First-principles data

Calculations on NbTiMo2 (Fm-3m) with PBEsol yield a resistivity at 300 K of 11.5 μΩ cm.
Calculations on neodymium gallium aluminum oxide (Nd2GaAlO6) (P21/c, No. 14) with r2SCAN (remark: 4f moments left out) yield a net magnetic moment of 0.00 μB per atom.
With HSE (33% exact exchange) defect energies in mass action, we obtain for GaSb–GaAs mixed crystal with 20% GaAs and Zn impurities at a density of 10^19.7 cm⁻³ (growth conditions: 700 °C, anion share 0.42) (remark: in holes, at the solubility limit) a log10 of the doping limit per cm³ of 20.36.
With GFN1-xTB (tight binding), we obtain for TiSi3C4 (P-4m2, No. 115) (under biaxial strain of +2% in the (001) plane) (remark: doubtful) a hole mass (harmonic mean over directions) of 1.389 m_e.
With r2SCAN, we obtain for promethium indium selenide (PmInSe2) (R-3m, No. 166) (remark: 4f levels left out) a calculated least direct gap of 1.80 eV.
With PBEsol, we obtain for titanium tantalum silicide (TiTaSi2) (P4/mmm, No. 123) (remark: without LO-TO splitting) a highest zone-center phonon frequency of 397 cm⁻¹.
Calculations on AlScO3 perovskite with HSE06 yield a net magnetic moment of 0.00 μB per atom.
With r2SCAN+rVV10, we obtain for Al3AsSe3 (Cm) a volume of 24.2 Å³ per atom.
When unstrained Al (Fm-3m) is measured, the density is 2.7 g/cm³ (cast). With PBEsol, we obtain for face-centered cubic Al (under uniaxial strain of +1% in the [001] direction) a density of 2.761 g/cm³, a mean distance to the nearest neighbour of 2.830 Å, a shortest distance from Al to its first shell of neighbours of 2.830 Å, a longest distance from Al to its first shell of neighbours of 2.848 Å and a mean transverse strain of -0.302 %.
With PBEsol, we obtain for Al7As6Sb (R3m) a mean electron effective mass of 0.32 electron masses.
In experiments on ZnTe (F-43m), the band gap is 2.26 eV (bulk). Calculations on zinc telluride (ZnTe) (P6422, No. 181) with HSE06 yield a calculated least direct gap of 1.33 eV.
With r2SCAN, we obtain for Hg2Li5As3Se12 (I-4, No. 82) a net magnetic moment of 0.00 μB per atom.
With r2SCAN+rVV10, we obtain for thallium barium tin sulfide (Tl2BaSnS4) (Cc, No. 9) a net magnetic moment of 0.00 μB per atom.
As measured, Ca (Im-3m) has a density of 1.52 g/cm³ (bcc, 753 K). Calculations on Ca (Im-3m) with r2SCAN yield a density of 1.54 g/cm³ and an energy above competing phases of 16 meV/atom.
With MACE-MPA-0 (machine-learned potential), we obtain for NbVCS (R3m, No. 160) a bulk modulus of 135 GPa.
Calculations on Mg(OH)2·H2O (C2) with r2SCAN+D3 yield a formation energy of -1.56 eV per atom.